{"formula": "TaW6Ru", "sg": "P4/mmm", "xc": "rev-vdW-DF2", "cell volume [Å³]": 127.0, "number of atoms in the cell": 8}
{"formula": "B1 BeSe", "xc": "GFN1-xTB (tight binding)", "cell volume (Z = 4) [Å³]": 120.0, "volume per atom [Å³]": 15.00}
{"formula": "In5P2As3", "sg": "Imm2", "xc": "LDA", "cell volume [Å³]": 530.2, "number of formula units Z": 2}
{"formula": "Ca3In2Ge4", "sg": "C2/m", "xc": "PBEsol", "cell volume (Z = 2) [Å³]": 425.5, "volume per atom [Å³]": 23.64}
{"formula": "Mg2GaSbN4", "sg": "Pmc2_1", "xc": "PBEsol", "cell volume [Å³]": 207.5, "number of formula units Z": 2}
{"formula": "D022 TaAl3", "sg": "I4/mmm", "xc": "MACE-MPA-0 (machine-learned potential)", "cell volume (Z = 2) [Å³]": 122.3}
{"formula": "Sr2TiSiN4", "sg": "I-4", "xc": "HSE06", "cell volume [Å³]": 230.9, "number of formula units Z": 2, "volume per atom [Å³]": 14.43}
{"formula": "Be4BN", "sg": "I4_1/amd", "xc": "r2SCAN", "cell volume (24 atoms) [Å³]": 171.1}
{"formula": "PrW4C4", "sg": "I4/m", "xc": "r2SCAN", "cell volume (18 atoms) [Å³]": 234.2}
{"formula": "Ru2Mo2Si3Ge", "sg": "P4mm", "xc": "PBEsol", "cell volume (8 atoms) [Å³]": 106.6}
{"formula": "monoclinic YNbO4", "xc": "SevenNet-0 (machine-learned potential)", "cell volume [Å³]": 306.9, "number of atoms in the cell": 24, "volume per atom [Å³]": 12.79}
{"formula": "MgTl2HfTe4", "sg": "I-42m", "xc": "vdW-DF2", "cell volume [Å³]": 617.7, "number of formula units Z": 2}
{"formula": "Chevrel-phase Mo6InSe8", "xc": "PET-OMat-S (machine-learned potential)", "cell volume (hexagonal axes) [Å³]": 964.8, "number of formula units Z": 3}
{"formula": "Ba2YPaO6", "sg": "R-3", "xc": "r2SCAN", "cell volume (hexagonal axes) [Å³]": 502.5, "number of formula units Z": 3, "volume per atom [Å³]": 16.75}
{"formula": "Au2AlInS4", "sg": "P2221", "xc": "PBEsol", "cell volume [Å³]": 350.9, "number of formula units Z": 2}
{"formula": "K4BeP2", "sg": "I4/mmm", "xc": "r2SCAN+rVV10", "cell volume (14 atoms) [Å³]": 506.5}
{"formula": "Co3Si2", "sg": "P-6m2", "xc": "AM05", "cell volume (Z = 1) [Å³]": 57.23}
{"formula": "Pt2Au", "sg": "Fd-3m", "xc": "PBE", "cell volume [Å³]": 418.3, "number of atoms in the cell": 24}
{"formula": "IBr4", "sg": "P1", "xc": "r2SCAN+rVV10", "cell volume (10 atoms) [Å³]": 354.8, "volume per atom [Å³]": 35.48}
{"formula": "Mg4ScAg3", "sg": "Im-3m", "xc": "PBEsol", "cell volume [Å³]": 304.8, "number of atoms in the cell": 16, "volume per atom [Å³]": 19.05}
{"formula": "CsCoO2", "sg": "P4/nmm", "xc": "HISS", "remark": "not the ground state", "cell volume (Z = 2) [Å³]": 141.6}
{"formula": "Sr2HfNbO6", "sg": "P4/mmm", "xc": "WC", "cell volume [Å³]": 134.7, "number of formula units Z": 1}
{"formula": "BaIr2Ni", "sg": "R-3m", "xc": "MACE-MPA-0 (machine-learned potential)", "cell volume (hexagonal axes) [Å³]": 282.0, "number of atoms in the cell": 12, "volume per atom [Å³]": 23.50}
{"formula": "Mg4Sb2S", "sg": "I4/mmm", "xc": "PET-MAD-S 1.6 (machine-learned potential)", "cell volume (14 atoms) [Å³]": 336.1}
{"formula": "CsRbTe3", "sg": "Cmc2_1", "xc": "HSE06", "cell volume (20 atoms) [Å³]": 900.1, "volume per atom [Å³]": 45.01}
{"formula": "NaLa2Os3O11", "sg": "Pn-3", "xc": "r2SCAN", "cell volume [Å³]": 828.2, "number of atoms in the cell": 68, "volume per atom [Å³]": 12.18}
{"formula": "Na3Ta6W8H15", "sg": "I4/mmm", "xc": "r2SCAN", "cell volume (Z = 2) [Å³]": 705.9}
{"formula": "Nb4N5", "sg": "I4/m", "xc": "PBEsol", "cell volume (18 atoms) [Å³]": 198.4}
{"formula": "KYHfTiO6", "sg": "F-43m", "xc": "r2SCAN", "cell volume [Å³]": 501.2, "number of atoms in the cell": 40}
{"formula": "GeS2", "sg": "Pmc2_1", "xc": "r2SCAN+rVV10", "cell volume (Z = 4) [Å³]": 276.5}
{"formula": "SrCu4Si2", "sg": "Cmmm", "xc": "r2SCAN", "cell volume [Å³]": 219.5, "number of atoms in the cell": 14, "volume per atom [Å³]": 15.68}
{"formula": "Mg3ZnO4", "sg": "Pm-3m", "xc": "PBE+D4", "cell volume (8 atoms) [Å³]": 78.21, "volume per atom [Å³]": 9.776}